Task: estimate the r2SCAN+rVV10 result for amorphous Y45Ta24Ti22Sc9 oxide (remark: a learned potential made the glass).
Answer: harmonic heat capacity (500 K) 0.498 J/(g K) and harmonic heat capacity (600 K) 0.515 J/(g K)

Task: estimate the r2SCAN+rVV10 result for a-Si-Sr-B-O-N (cation ratio Si:Sr:B = 65:20:15, N/(N+O) = 0.47) (remark: a learned potential made the glass).
Answer: harmonic heat capacity (100 K) 0.225 J/(g K), harmonic heat capacity (150 K) 0.347 J/(g K), harmonic heat capacity (200 K) 0.452 J/(g K), harmonic heat capacity (250 K) 0.541 J/(g K), harmonic heat capacity (300 K) 0.616 J/(g K) and harmonic heat capacity (400 K) 0.730 J/(g K)

Task: estimate the r2SCAN+rVV10 result for a-BiAlWTeOx (Bi:Al:W:Te = 39:21:10:30) (remark: a learned potential made the glass).
Answer: harmonic heat capacity (100 K) 0.156 J/(g K), harmonic heat capacity (150 K) 0.212 J/(g K), harmonic heat capacity (200 K) 0.255 J/(g K), harmonic heat capacity (250 K) 0.287 J/(g K), harmonic heat capacity (300 K) 0.312 J/(g K) and harmonic heat capacity (400 K) 0.344 J/(g K)

Task: estimate the r2SCAN+rVV10 result for a-AlTiOx (Al:Ti = 61:39) (remark: a learned potential made the glass).
Answer: harmonic heat capacity (100 K) 0.222 J/(g K), harmonic heat capacity (150 K) 0.387 J/(g K), harmonic heat capacity (200 K) 0.529 J/(g K), harmonic heat capacity (250 K) 0.643 J/(g K), harmonic heat capacity (300 K) 0.730 J/(g K) and harmonic heat capacity (400 K) 0.848 J/(g K)

Task: estimate the r2SCAN+rVV10 result for a-AlBSiOx (Al:B:Si = 58:23:19) (remark: a learned potential made the glass).
Answer: harmonic heat capacity (500 K) 1.04 J/(g K) and harmonic heat capacity (600 K) 1.11 J/(g K)

Task: estimate the r2SCAN+rVV10 result for a-Al-Si-O-N (cation ratio Al:Si = 50:50, N/(N+O) = 0.08) (remark: a learned potential made the glass).
Answer: harmonic heat capacity (500 K) 0.990 J/(g K) and harmonic heat capacity (600 K) 1.05 J/(g K)

Task: estimate the DFT (r2SCAN) result for amorphous Co62P24B14 (remark: a learned potential made the glass).
Answer: harmonic heat capacity (100 K) 0.219 J/(g K), harmonic heat capacity (150 K) 0.325 J/(g K), harmonic heat capacity (200 K) 0.392 J/(g K), harmonic heat capacity (250 K) 0.435 J/(g K), harmonic heat capacity (300 K) 0.463 J/(g K) and harmonic heat capacity (400 K) 0.496 J/(g K)

Q: What does DFT (r2SCAN) give for Co–Fe–Nb metallic glass (49 at.% Co, 33 at.% Fe and 18 at.% Nb) (remark: a learned potential made the glass)?
A: The harmonic heat capacity (500 K) is 0.378 J/(g K) and the harmonic heat capacity (600 K) is 0.381 J/(g K).